DFT results

formula & space group & method & result \\
\hline
Y3AlO & #63 & r2SCAN & O quadrupolar coupling magnitude 0.538 MHz; O NQR frequency ν_NQR (highest line) 0.159 MHz \\
SrUCl6 & #148 & r²SCAN+U & Cl quadrupolar coupling magnitude 10.5 MHz; Cl NQR frequency ν_NQR (highest line) 5.33 MHz \\
Ba2ZrVS6 & #225 & r2SCAN & Zr quadrupolar coupling magnitude 0.310 MHz; Zr NQR frequency ν_NQR (highest line) 0.093 MHz \\
K2BaPbF6 & P21/c & r2SCAN & Ba quadrupolar coupling magnitude 34.2 MHz; Ba NQR frequency ν_NQR (highest line) 17.1 MHz; zz component of the Pb electric-field-gradient tensor in its principal axis system 6.56 ×10²¹ V/m²; quadrupole asymmetry parameter for lead 0.18 \\
ZrVB4 & Pbam & r2SCAN & V quadrupolar coupling magnitude 3.84 MHz; V NQR frequency ν_NQR (highest line) 0.802 MHz \\
MgVNi2 & #123 & r2SCAN & V quadrupolar coupling magnitude 1.72 MHz; V NQR frequency ν_NQR (highest line) 0.369 MHz; zz component of the Ni electric-field-gradient tensor in its principal axis system -4.57 ×10²¹ V/m²; quadrupole asymmetry parameter for nickel 0.00; Ni quadrupolar coupling magnitude 17.9 MHz; Ni NQR frequency ν_NQR (highest line) 8.96 MHz \\
NaInSeS & I212121 & r²SCAN+rVV10 & In quadrupolar coupling magnitude 120 MHz; In NQR frequency ν_NQR (highest line) 19.8 MHz; zz component of the Se electric-field-gradient tensor in its principal axis system -20.3 ×10²¹ V/m²; quadrupole asymmetry parameter for selenium 0.75; zz component of the S electric-field-gradient tensor in its principal axis system -10.2 ×10²¹ V/m²; quadrupole asymmetry parameter for sulfur 0.77 \\
Cu2CrTe4 & I-42m & r²SCAN+rVV10 & Cr quadrupolar coupling magnitude 3.52 MHz; Cr NQR frequency ν_NQR (highest line) 1.78 MHz; zz component of the Te electric-field-gradient tensor in its principal axis system 9.52 ×10²¹ V/m²; quadrupole asymmetry parameter for tellurium 0.27 \\